Q: What does r2SCAN give for intermetallic HfNbNi6 (P-6m2, #187)?
A: The electron occupation of the 5d subshell per hafnium atom is 3.3, the centre of gravity of the occupied Hf 5d states with respect to the Fermi energy is -3.37 eV, the electron occupation of the 4d subshell per niobium atom is 4.4, the centre of gravity of the occupied Nb 4d states with respect to the Fermi energy is -3.40 eV, the electron occupation of the 3d subshell per nickel atom is 8.8 and the centre of gravity of the occupied Ni 3d states with respect to the Fermi energy is -2.35 eV.

Q: What does r²SCAN+rVV10 give for the cesium thallium zinc chloride CsTlZnCl4 (P21/m, #11)?
A: The E(VB) − E(VB−1) is 0.07 eV.